Calculated properties

compound  theory  remark  result
Fm-3m SrSe(100) on F-43m SiC(110), fit 2  r2SCAN+rVV10 with HSE06 band edges  -  valence band offset of the film with respect to the substrate -0.419 eV; conduction band offset of the film with respect to the substrate 0.297 eV
I-42d AgInTe2(001) on P-4m2 InGaSb2(001) [zincblende (100)], fit 4  r2SCAN+rVV10 with HSE06 band edges  not checked against measurements  valence band offset of the film with respect to the substrate -0.28 eV; conduction band offset of the film with respect to the substrate 0.40 eV
Pnma Sb2S3(100) on P42/mnm ZnF2(100)  r2SCAN+rVV10 with HSE06 band edges  -  valence band offset of the film with respect to the substrate 3.22 eV; conduction band offset of the film with respect to the substrate -1.15 eV
tetragonal AgAlSe₂ (101) on top of hexagonal YInO₃ (101̄0)  r2SCAN+rVV10 with HSE06 band edges  -  valence band offset of the film with respect to the substrate 1.83 eV; conduction band offset of the film with respect to the substrate 0.57 eV
Pm-3m LaAlO3(110) on Fm-3m CeO2(110)  r2SCAN+rVV10 with HSE06 band edges  -  valence band offset of the film with respect to the substrate 0.360 eV; conduction band offset of the film with respect to the substrate 1.75 eV
tetragonal CdZnTe₂ (100) [zincblende (110)] on top of tetragonal AgAlTe₂ (110), coincidence cell 4  r2SCAN+rVV10  this method missed its lab check  valence band offset of the film with respect to the substrate 0.05 eV; conduction band offset of the film with respect to the substrate -0.41 eV
cubic CeO₂ (111) on top of trigonal MgBr₂ (0001)  r2SCAN+rVV10 with HSE06 band edges  -  valence band offset of the film with respect to the substrate 1.10 eV; conduction band offset of the film with respect to the substrate -0.886 eV
rhombohedral RbLuSe₂ (112̄0) on top of tetragonal TeO₂ (100)  r2SCAN+rVV10 with HSE06 band edges  -  valence band offset of the film with respect to the substrate 1.69 eV; conduction band offset of the film with respect to the substrate 0.22 eV
trigonal PtS₂ (0001) on top of cubic KCl (100)  r2SCAN+rVV10 with HSE06 band edges  -  valence band offset of the film with respect to the substrate 1.44 eV; conduction band offset of the film with respect to the substrate -3.96 eV
rhombohedral MgPSe₃ (0001) on top of trigonal ZrSe₂ (0001)  r2SCAN+rVV10 with HSE06 band edges  -  valence band offset of the film with respect to the substrate -0.842 eV; conduction band offset of the film with respect to the substrate 1.31 eV
hexagonal ZnS (0001)A [4H polytype] on top of rhombohedral GeSb₂Te₄ (0001)  r2SCAN+rVV10 with HSE06 band edges  -  valence band offset of the film with respect to the substrate -1.89 eV
I4/mmm Ca4P2O(110) on Pmc21 AlInN2(100) [wurtzite (11-20)]  r2SCAN+rVV10 with HSE06 band edges  -  valence band offset of the film with respect to the substrate 0.84 eV; conduction band offset of the film with respect to the substrate 0.36 eV
cubic InP (110) on top of cubic Cu₃TaTe₄ (110)  r2SCAN+rVV10 with HSE06 band edges  -  valence band offset of the film with respect to the substrate -0.64 eV; conduction band offset of the film with respect to the substrate -0.89 eV
cubic ZnS (110) on top of tetragonal MgF₂ (110)  r2SCAN+rVV10 with HSE06 band edges  -  valence band offset of the film with respect to the substrate 4.56 eV; conduction band offset of the film with respect to the substrate -1.66 eV
tetragonal CdSiAs₂ (110) on top of tetragonal AgGaSe₂ (110)  r2SCAN+rVV10 with dielectric-dependent hybrid r2SCAN band edges  not checked against measurements  valence band offset of the film with respect to the substrate 0.53 eV; conduction band offset of the film with respect to the substrate 0.47 eV
I41/amd CaCrO4(101) on F-43m AlAs(110)  r2SCAN+rVV10 with HSE06 band edges  -  valence band offset of the film with respect to the substrate -3.19 eV; conduction band offset of the film with respect to the substrate -1.61 eV
cubic Ge (110) on top of cubic TiCoSb (110)  r2SCAN+rVV10 with HSE06 band edges  -  valence band offset of the film with respect to the substrate 0.39 eV; conduction band offset of the film with respect to the substrate -0.34 eV
F-43m CuI(110) on P42/nmc ZrO2(100)  r2SCAN+rVV10 with HSE06 band edges  -  valence band offset of the film with respect to the substrate 2.51 eV; conduction band offset of the film with respect to the substrate -0.627 eV
cubic CaF₂ (110) on top of orthorhombic Ca₃AsN (100)  r2SCAN+rVV10 with HSE06 band edges  -  valence band offset of the film with respect to the substrate -6.42 eV; conduction band offset of the film with respect to the substrate 1.44 eV
tetragonal MgGeAs₂ (100) on top of tetragonal AlGaAs₂ (001) [zincblende (100)], coincidence cell 3  r2SCAN+rVV10 with HSE06 band edges  not checked against measurements  valence band offset of the film with respect to the substrate -0.06 eV; conduction band offset of the film with respect to the substrate -0.29 eV
orthorhombic LaCrO₃ (110) on top of hexagonal AlN (112̄0)  r2SCAN+rVV10 with HSE06 band edges  -  valence band offset of the film with respect to the substrate -0.20 eV; conduction band offset of the film with respect to the substrate -1.44 eV
InSe (0001) [P6₃/mmc] on top of tetragonal Ga₂Te₅ (100)  r2SCAN+rVV10 with HSE06 band edges  -  valence band offset of the film with respect to the substrate 0.267 eV; conduction band offset of the film with respect to the substrate -0.106 eV
monoclinic HgCdO₂ (111̄) on top of monoclinic InNbO₄ (111̄)  r2SCAN+rVV10 with HSE06 band edges  -  valence band offset of the film with respect to the substrate 0.862 eV; conduction band offset of the film with respect to the substrate -2.16 eV
orthorhombic NaMgF₃ (001) on top of cubic GaN (110)  r2SCAN+rVV10 with HSE06 band edges  -  valence band offset of the film with respect to the substrate -4.73 eV; conduction band offset of the film with respect to the substrate 1.88 eV